Calculated properties

At the HSE06 level, Sr19Sn5Te24 (Pm) shows a calculated band gap of 1.50 eV. At the HSE06@PBE level, yttrium triiodide (R-3) shows a calculated band gap of 3.76 eV. According to HSE06, SrMg2As2 (I4/mmm) has a calculated band gap of 1.03 eV. At the r2SCAN level, BaFe2P2 (I4/mmm) shows a calculated band gap of 0.00 eV. At the r²SCAN+rVV10 level, YGaSi (P-6m2) shows a calculated band gap of 0.00 eV. According to r2SCAN, TiGe3 (I4/mmm) (on the lattice of TiGa3) has a calculated band gap of 0.00 eV. According to DD-r²SCANH with spin-orbit coupling, CuInGeSe4 (I-4) has a calculated band gap of 1.54 eV. As measured, CuInGeSe4 (tetragonal) has a band gap of 1.26 eV. At the LDA level, scandium(III) nitride (Fm-3m) (on the lattice of LuN) (remark: doubtful: the gap is so narrow that the bands may be crossed or inverted) shows a calculated band gap of 0.04 eV. In experiments on unstrained ScN (Fm-3m), the band gap is 0.9 eV. At the PBEsol level, B6P (R-3m) (-1.2% biaxial strain in the (0001) plane) shows a calculated band gap of 2.45 eV. Experimentally, unstrained B6P (boron carbide type, R-3m) has a band gap of 3.3 eV (300 K, indirect, E perpendicular to c, optical absorption). According to HSE06@PBE, Ca2Si (Fm-3m) has a calculated band gap of 1.07 eV. In the lab, Ca2Si (Pnma) shows a band gap of 0.9 eV (298 K, from conductivity slope or optical absorption edge, not stated which). According to DD-r²SCANH with spin-orbit coupling, sulvanite-type copper tantalum sulfide (P-43m) has a calculated band gap of 3.15 eV. As measured, it has a band gap of 2.75 eV (sulvanite). At the HSE06 level, CsAgBrCl (P4/nmm) shows a calculated band gap of 3.16 eV. At the HSE06 level, ilmenite sodium metaantimonate shows a calculated band gap of 4.42 eV. Experimentally, NaSbO3 (R-3) has a band gap of 3.6 eV (ilmenite). At the HSE06 level, Na2NiO2 (Cmc2_1) shows a calculated band gap of 3.79 eV. At the r2SCAN level, TiTaAl2 (Pmmm) shows a calculated band gap of 0.00 eV. According to HSE06, BaSr2SiO5 (I4/mcm) has a calculated band gap of 5.43 eV.